Calculated properties

crystal & space group & functional & result \\
\hline
Ti3MnAl3Ge2 & P-62m & r2SCAN meta-GGA & plasma energy 1.54 eV; Fermi-surface rms average of v_F 2.03 ×10⁵ m/s; resistivity–mean free path product (ρλ) 47.0 ×10⁻¹⁶ Ω m²; lowest free-carrier plasma energy 1.52 eV; maximum plasma frequency 1.58 eV; ρλ along the most favorable axis 45.7 ×10⁻¹⁶ Ω m² \\
LaNiAl11 & C2/m & r2SCAN meta-GGA & plasma energy 5.82 eV; Fermi-surface rms average of v_F 7.12 ×10⁵ m/s; resistivity–mean free path product (ρλ) 11.2 ×10⁻¹⁶ Ω m²; lowest free-carrier plasma energy 4.87 eV; maximum plasma frequency 6.68 eV; ρλ along the most favorable axis 8.89 ×10⁻¹⁶ Ω m² \\
SrCoP & P4/nmm & r²SCAN+rVV10 & plasma energy 2.91 eV; Fermi-surface rms average of v_F 4.17 ×10⁵ m/s; resistivity–mean free path product (ρλ) 24.8 ×10⁻¹⁶ Ω m²; lowest free-carrier plasma energy 2.08 eV; maximum plasma frequency 3.24 eV; ρλ along the most favorable axis 19.9 ×10⁻¹⁶ Ω m² \\
EuPd2Ge & Pnma & r2SCAN meta-GGA & plasma energy 2.40 eV; Fermi-surface rms average of v_F 2.21 ×10⁵ m/s; resistivity–mean free path product (ρλ) 20.9 ×10⁻¹⁶ Ω m²; lowest free-carrier plasma energy 2.02 eV; maximum plasma frequency 2.90 eV; ρλ along the most favorable axis 15.2 ×10⁻¹⁶ Ω m² \\
Sc2Co5P3 & Cmc21 & r2SCAN meta-GGA & plasma energy 1.71 eV; Fermi-surface rms average of v_F 1.78 ×10⁵ m/s; resistivity–mean free path product (ρλ) 32.0 ×10⁻¹⁶ Ω m²; lowest free-carrier plasma energy 0.77 eV; maximum plasma frequency 2.34 eV; ρλ along the most favorable axis 18.1 ×10⁻¹⁶ Ω m² \\
Ti8MnGe2 & Immm & r2SCAN meta-GGA & plasma energy 1.86 eV; Fermi-surface rms average of v_F 1.81 ×10⁵ m/s; resistivity–mean free path product (ρλ) 28.5 ×10⁻¹⁶ Ω m²; lowest free-carrier plasma energy 1.44 eV; maximum plasma frequency 2.39 eV; ρλ along the most favorable axis 18.9 ×10⁻¹⁶ Ω m² \\
Ca3Pt2Si4 & C2/m & r2SCAN meta-GGA & plasma energy 3.89 eV; Fermi-surface rms average of v_F 5.53 ×10⁵ m/s; resistivity–mean free path product (ρλ) 19.3 ×10⁻¹⁶ Ω m²; lowest free-carrier plasma energy 2.64 eV; maximum plasma frequency 5.16 eV; ρλ along the most favorable axis 11.5 ×10⁻¹⁶ Ω m² \\
Co2Ir3Pt2 & Cmmm & r2SCAN meta-GGA & plasma energy 5.77 eV; Fermi-surface rms average of v_F 4.41 ×10⁵ m/s; resistivity–mean free path product (ρλ) 7.15 ×10⁻¹⁶ Ω m²; lowest free-carrier plasma energy 3.05 eV; maximum plasma frequency 6.96 eV; ρλ along the most favorable axis 5.13 ×10⁻¹⁶ Ω m² \\
YNi2Ga3 & P6/mmm & r2SCAN meta-GGA & plasma energy 5.01 eV; Fermi-surface rms average of v_F 5.95 ×10⁵ m/s; resistivity–mean free path product (ρλ) 12.4 ×10⁻¹⁶ Ω m²; lowest free-carrier plasma energy 4.96 eV; maximum plasma frequency 5.12 eV; ρλ along the most favorable axis 12.3 ×10⁻¹⁶ Ω m² \\
Ba2Sr6RhAu & Fm-3m & r2SCAN meta-GGA & plasma energy 2.44 eV; Fermi-surface rms average of v_F 4.39 ×10⁵ m/s; resistivity–mean free path product (ρλ) 37.6 ×10⁻¹⁶ Ω m²; spin polarisation of the current -21 % \\
LaScRuGe2 & I-4m2 & r2SCAN meta-GGA & plasma energy 3.30 eV; Fermi-surface rms average of v_F 3.89 ×10⁵ m/s; resistivity–mean free path product (ρλ) 18.9 ×10⁻¹⁶ Ω m²; lowest free-carrier plasma energy 2.51 eV; maximum plasma frequency 3.63 eV; ρλ along the most favorable axis 16.5 ×10⁻¹⁶ Ω m² \\
NbCuZnIn & Pmmm & r2SCAN meta-GGA & plasma energy 4.22 eV; Fermi-surface rms average of v_F 5.36 ×10⁵ m/s; resistivity–mean free path product (ρλ) 16.0 ×10⁻¹⁶ Ω m²; lowest free-carrier plasma energy 4.00 eV; maximum plasma frequency 4.34 eV; ρλ along the most favorable axis 15.0 ×10⁻¹⁶ Ω m² \\
TaGa & Cmcm & r2SCAN meta-GGA & plasma energy 3.37 eV; Fermi-surface rms average of v_F 5.74 ×10⁵ m/s; resistivity–mean free path product (ρλ) 27.3 ×10⁻¹⁶ Ω m²; lowest free-carrier plasma energy 3.03 eV; maximum plasma frequency 3.59 eV; ρλ along the most favorable axis 25.3 ×10⁻¹⁶ Ω m² \\
LaMgAg2Au4 & R-3m & r2SCAN meta-GGA & plasma energy 5.09 eV; Fermi-surface rms average of v_F 6.87 ×10⁵ m/s; resistivity–mean free path product (ρλ) 15.0 ×10⁻¹⁶ Ω m²; lowest free-carrier plasma energy 3.74 eV; maximum plasma frequency 5.64 eV; ρλ along the most favorable axis 12.9 ×10⁻¹⁶ Ω m² \\
VMn2Zn & P4/mmm & r2SCAN meta-GGA & plasma energy 2.91 eV; Fermi-surface rms average of v_F 4.53 ×10⁵ m/s; resistivity–mean free path product (ρλ) 26.4 ×10⁻¹⁶ Ω m²; lowest free-carrier plasma energy 0.52 eV; maximum plasma frequency 3.55 eV; ρλ along the most favorable axis 17.8 ×10⁻¹⁶ Ω m² \\
YRuGa4 & Pmma & r2SCAN meta-GGA & plasma energy 3.67 eV; Fermi-surface rms average of v_F 5.48 ×10⁵ m/s; resistivity–mean free path product (ρλ) 20.9 ×10⁻¹⁶ Ω m²; lowest free-carrier plasma energy 3.26 eV; maximum plasma frequency 4.33 eV; ρλ along the most favorable axis 15.6 ×10⁻¹⁶ Ω m² \\
YFe2AsN & Cmcm & r2SCAN meta-GGA & plasma energy 1.48 eV; Fermi-surface rms average of v_F 2.19 ×10⁵ m/s; resistivity–mean free path product (ρλ) 52.6 ×10⁻¹⁶ Ω m²; lowest free-carrier plasma energy 1.19 eV; maximum plasma frequency 1.90 eV; ρλ along the most favorable axis 35.4 ×10⁻¹⁶ Ω m² \\
Nb5GaSi2 & I4/mcm & r2SCAN meta-GGA & plasma energy 2.62 eV; Fermi-surface rms average of v_F 2.57 ×10⁵ m/s; resistivity–mean free path product (ρλ) 20.1 ×10⁻¹⁶ Ω m²; lowest free-carrier plasma energy 2.52 eV; maximum plasma frequency 2.83 eV; ρλ along the most favorable axis 18.2 ×10⁻¹⁶ Ω m² \\
V12WGe3 & Pmmm & r2SCAN meta-GGA & plasma energy 2.24 eV; Fermi-surface rms average of v_F 1.59 ×10⁵ m/s; resistivity–mean free path product (ρλ) 17.1 ×10⁻¹⁶ Ω m²; lowest free-carrier plasma energy 2.12 eV; maximum plasma frequency 2.45 eV; ρλ along the most favorable axis 15.5 ×10⁻¹⁶ Ω m² \\
IrGa3 & Imm2 & r2SCAN meta-GGA & plasma energy 2.24 eV; Fermi-surface rms average of v_F 5.39 ×10⁵ m/s; resistivity–mean free path product (ρλ) 60.4 ×10⁻¹⁶ Ω m²; lowest free-carrier plasma energy 1.60 eV; maximum plasma frequency 2.90 eV; ρλ along the most favorable axis 46.0 ×10⁻¹⁶ Ω m² \\
Zr2VFe5B2 & P4/mbm & r2SCAN meta-GGA & plasma energy 2.54 eV; Fermi-surface rms average of v_F 1.97 ×10⁵ m/s; resistivity–mean free path product (ρλ) 17.7 ×10⁻¹⁶ Ω m²; lowest free-carrier plasma energy 1.60 eV; maximum plasma frequency 3.78 eV; ρλ along the most favorable axis 9.25 ×10⁻¹⁶ Ω m² \\
ScZrRhZn & P4mm & r2SCAN meta-GGA & plasma energy 3.82 eV; Fermi-surface rms average of v_F 4.03 ×10⁵ m/s; resistivity–mean free path product (ρλ) 15.6 ×10⁻¹⁶ Ω m²; lowest free-carrier plasma energy 3.14 eV; maximum plasma frequency 4.11 eV; ρλ along the most favorable axis 13.9 ×10⁻¹⁶ Ω m² \\
CsCr3F9 & P6/mmm & r²SCAN+U & plasma energy 1.90 eV; Fermi-surface rms average of v_F 4.45 ×10⁵ m/s; resistivity–mean free path product (ρλ) 61.0 ×10⁻¹⁶ Ω m²; lowest free-carrier plasma energy 0.34 eV; maximum plasma frequency 3.25 eV; ρλ along the most favorable axis 20.8 ×10⁻¹⁶ Ω m² \\
Nb2RhZn & P4/mmm & r2SCAN meta-GGA & plasma energy 5.89 eV; Fermi-surface rms average of v_F 5.49 ×10⁵ m/s; resistivity–mean free path product (ρλ) 8.32 ×10⁻¹⁶ Ω m²; lowest free-carrier plasma energy 5.56 eV; maximum plasma frequency 6.05 eV; ρλ along the most favorable axis 7.48 ×10⁻¹⁶ Ω m² \\